* hexagonal BRuY (P-6m2): DFT (r2SCAN) E<sub>hull</sub> 65 meV per atom, cohesive energy 6.03 eV/atom, N(E<sub>F</sub>) 0.40 per eV per atom, γ<sub>bare</sub> 2.85 mJ/(mol K²), density 6.85 g cm⁻³
* orthorhombic IrLaO<sub>3</sub> (Pnma): DFT (r2SCAN) Cv (T = 50 K) 20.5 J/(mol K), Cv (T = 100 K) 47.5 J/(mol K), Cv (T = 200 K) 83.0 J/(mol K), Cv (T = 298 K) 100.5 J/(mol K), Cv (T = 600 K) 117.5 J/(mol K), Cv (T = 1000 K) 122.0 J/(mol K)
* tetragonal GaInRu<sub>4</sub>Sc<sub>2</sub> (P4/mmm): PBEsol+DMFT electronic heat capacity coefficient 28.528 mJ/(mol K²)
* cubic CrMo<sub>2</sub>W (110) surface (F-43m), 4.3 Å slab: PBEsol+DMFT electronic heat capacity coefficient 17.996 mJ/(mol K²)
* Zr4MoN4 (I4/m), -0.75% biaxial strain in the (001) plane: PBEsol+DMFT electronic heat capacity coefficient 5.310 mJ/(mol K²)
* rhombohedral Ca<sub>2</sub>SSb (R-3m): r2SCAN+rVV10 E<sub>hull</sub> 108 meV per atom, cohesive energy 4.25 eV/atom, N(E<sub>F</sub>) 0.37 per eV per atom, γ<sub>bare</sub> 3.48 mJ/(mol K²), density 3.64 g cm⁻³, formation enthalpy with spin-orbit coupling -1.682 eV/atom
* rhombohedral BaCr<sub>2</sub>O<sub>8</sub>Zn (R-3): DFT (r2SCAN) Cv (T = 50 K) 50 J/(mol K), Cv (T = 100 K) 113 J/(mol K), Cv (T = 200 K) 182 J/(mol K), Cv (T = 298 K) 220 J/(mol K), Cv (T = 600 K) 270 J/(mol K), Cv (T = 1000 K) 288 J/(mol K)
* Ti4Co2AlGa5 (I4mm): PBEsol+DMFT electronic heat capacity coefficient 40.80 mJ/(mol K²)